1. AgPdP₂O₇ (No. 5): r²SCAN hole mass (along b) 0.93 m_e, hole mass (at 21° from [101]) 3.9 m_e, hole mass (at 4° from [10−1]) 24 m_e
2. BaNb₂O₃(PO₄)₂ (No. 166): r²SCAN hole mass (in the ab plane) 2.2 m_e, hole mass (along c) 2.1 m_e
3. HgCdS2 (P3m1): r2SCAN+rVV10 hole mass (in the ab plane) 0.80 m_e, hole mass (along c) 1.6 m_e
4. Ba(AsF₆)₂ (No. 1): r2SCAN+rVV10 hole mass (at 7° from c) 18 m_e
5. RbNaSrCl4 (P21/m): r2SCAN+rVV10 hole mass (along b) 0.87 m_e, hole mass (at 16° from [10−1]) 20 m_e, hole mass (at 20° from the normal to the bc plane) 29 m_e
6. K₂CuH₂F₈ (No. 14): r²SCAN hole mass (along b) 13 m_e, hole mass (at 4° from c) 18 m_e, hole mass (at 4° from the normal to the bc plane) 48 m_e
7. C₁₀H₁₆N₂O₄ (No. 4): r2SCAN+rVV10 hole mass (along b) 2.7 m_e, hole mass (along a) 6.7 m_e
8. TlPdAuCl6 (Cm): r2SCAN+rVV10 hole mass (at 3° from a) 3.5 m_e, hole mass (along b) 4.5 m_e, hole mass (at 3° from the normal to the ab plane) 8.8 m_e
9. CdSnAsP (I212121): r2SCAN+rVV10 hole mass (along c) 0.30 m_e, hole mass (along a) 0.36 m_e, hole mass (along b) 0.44 m_e
10. Zn₂Ge₂AsP₃ (No. 5): r²SCAN hole mass (at 26° from the normal to the bc plane) 0.32 m_e, hole mass (along b) 0.38 m_e, hole mass (at 26° from c) 0.41 m_e
11. CdMnCl4 (R-3m): r2SCAN+U+rVV10 hole mass (in the ab plane) 2.0 m_e
12. Cu3FeO6 (Cmmm): r2SCAN+U hole mass (along c) 1.6 m_e, hole mass (along a) 1.8 m_e, hole mass (along b) 2.2 m_e